Simulation summary

formula	symmetry	system	functional	remark	result	measured
cubic Mg2Sn	-	boron on the tin site (BSn), at the chemical potential limit most favorable to the defect	r2SCAN with HSE06 band edges	-	defect formation energy at the valence band maximum (q = 0) 1.75 eV; defect formation energy at the valence band maximum (q = -1) 1.77 eV	-
Ca3LaCr2Ti2O12	P1	-	r2SCAN+U with independent particles and r2SCAN+U's gap, where absorption reaches 1 per μm	by direct transitions alone, 0.05 eV above the indirect gap	absorption onset (α = 1 μm⁻¹) 0.28 eV	-
RbTbZnTe3	Cmcm	-	r2SCAN+rVV10	-	√⟨u²⟩ per Cartesian component for Rb at 298 K 0.165 Å; √⟨u²⟩ per Cartesian component for Tb at 298 K 0.117 Å; √⟨u²⟩ per Cartesian component for Zn at 298 K 0.132 Å; √⟨u²⟩ per Cartesian component for Te at 298 K 0.117 Å	-
Co3Ga2Ge	Cmmm	As substituting for Ge, 1 in 4	optPBE-vdW	-	electronic density of states near the Fermi level (within about 0.4 eV) 0.567 states/eV per atom; spin polarization around the Fermi energy 10.47 %; total spin magnetic moment of the cell 6.561 μ_B; maximum spin magnetic moment on a single atom 0.594 μ_B	-
MgCoIO6	P312	-	r2SCAN shifted to the HSE06 gap	-	ordinary refractive index at 589 nm 2.12; refractive index along the c axis at 589 nm 1.91	-
MgZnSnO4	Imma	absolute temperature 300 K	r2SCAN	-	κph ∥ a 19 W/m·K; lattice thermal conductivity along [010] 24 W/m·K; lattice thermal conductivity κl in the c direction 17 W/m·K	-
K3Ga2Sb2	Immm	-	r2SCAN+rVV10	-	unscreened free-carrier plasma energy ħω_p 1.60 eV; lowest bare plasma energy over all polarisations 0.40 eV; position of the lowest plasmon resonance 0.62 eV; interband transition threshold 1.68 eV; optical transparency window width ΔE above the plasmon 1.06 eV; solar energy absorption of an opaque layer 71 %	-
CsReOF6	P21/c	-	r2SCAN	-	computed band gap Eg 3.67 eV	-
CoFeGe2O6	C2/c	-	r2SCAN+U	-	energy offset ΔE to the next same-spin valence band 0.15 eV	-
Bi(HSeO3)(SeO3)	Cc	-	r2SCAN shifted to the HSE06 gap with spin–orbit coupling	-	RI at 589 nm (8° from the c axis) 2.00; index of refraction along b at a wavelength of 589 nm 2.00; refractive index at 589 nm for light polarized almost perpendicular to the bc plane 2.14	-
CuAsP	P21/c	-	r2SCAN	-	position of the strongest infrared absorption band 350 cm⁻¹; integrated intensity of the strongest infrared absorption band 11.4 km/mol; total IR intensity 52.8 km/mol; maximum polar-mode LO frequency ωLO 365 cm⁻¹	-
Y2PtGe2	C2/m	-	r2SCAN	-	n(Y 4d) per atom summed over filled states 2.1; Y 4d-band center vs. EF (occupied states) -2.67 eV; n(Pt 5d) per atom summed over filled states 8.9; Pt 5d-band center vs. EF (occupied states) -3.98 eV; n(Ge 4s) per atom summed over filled states 1.4; Ge 4s-band center vs. EF (occupied states) -9.15 eV	-
BaGeSiS4	P21/m	Ba vacancy	r2SCAN+rVV10 with HSE06 band edges	further charges may be stable	transition level (2+/0) above Ev 0.92 eV; transition level (2+/0) below Ec 2.48 eV; transition level (0/2−) above Ev 1.40 eV; transition level (0/2−) below Ec 2.00 eV	-
YHf2Rh3	P4/mmm	-	r2SCAN	-	elastic stiffness constant C11 189 GPa; elastic stiffness constant C12 141 GPa; elastic stiffness constant C13 119 GPa; elastic stiffness constant C33 209 GPa; elastic stiffness constant C44 39.6 GPa; elastic stiffness constant C66 52.7 GPa	-
HgWSe2	P63/mmc	-	HSE06 with spin-orbit coupling	-	Eg,dir − Eg (HSE06+SOC) 0.34 eV; decrease in the HSE06 bandgap on including SOC 0.17 eV	-
beta-As2Te3	R-3m	-	r2SCAN+rVV10	-	formation energy from the elements 0.01 eV per atom	As2Te3 (C2/m): formation enthalpy = -38 kJ/mol